DFT results

We ran r²SCAN on monoclinic barium magnesium aluminum nitride (BaMg2Al2N4) (Cm, #8) and found that its volume of the conventional unit cell is 230.9 Å³ and its number of atoms in the cell is 18.